Calculated properties

NaInSnTe4 [I-4]
functional: r²SCAN+rVV10
volume of the unit cell (Z = 2): 524.0 Å³